With SevenNet-l3i5 (machine-learned potential), we obtain for rock-salt HfN [Fm3̄m] a unit cell volume (Z = 4) of 93.40 Å³.
With r²SCAN, we obtain for La3Ni2Rh7 [R-3m] a unit cell volume (hexagonal axes) of 626.8 Å³, a number of atoms in the cell of 36 and a volume per atom of 17.41 Å³.
With LAK, we obtain for ScTaAl4 [F-43m] a unit cell volume of 402.9 Å³ and a number of formula units Z of 4.
Calculations on Cu4 Ni2 Pd1 [P1̄] with EAM (force field) yield a unit cell volume of 84.43 Å³ and a number of formula units Z of 1.
With DFT-LDA, we obtain for Hg1 Se3 Sn1 [P3m1] a unit cell volume of 118.1 Å³ and a number of atoms in the cell of 5.
With r²SCAN, we obtain for O6 Pb1 Sr1 Ti2 [Pmc2₁] a unit cell volume of 245.2 Å³ and a number of formula units Z of 2.
With r2SCAN+rVV10, we obtain for Hg3 Te5 Zn2 [Imm2] a unit cell volume of 637.4 Å³ and a number of atoms in the cell of 20.
Calculations on C1 S3 Sc8 Te4 [R3̄m] with r²SCAN yield a unit cell volume (hexagonal axes) of 990.7 Å³ and a number of formula units Z of 3.
Calculations on antiperovskite Ba₃SnO [Pm3̄m] with DFT-LDA yield a unit cell volume of 151.1 Å³, a number of atoms in the cell of 5 and a volume per atom of 30.21 Å³.
With r²SCAN, we obtain for Bi2 Cd1 Sn1 [I4̄2d] a unit cell volume of 612.1 Å³ and a number of formula units Z of 4.
Calculations on Bi2 Ca4 O1 [I4/mmm] with r²SCAN yield a unit cell volume of 371.8 Å³ and a number of formula units Z of 2.
With PET-OMat-S (machine-learned potential), we obtain for Hg2STe [R3m] a unit cell volume (hexagonal axes) of 763.9 Å³ and a number of formula units Z of 6.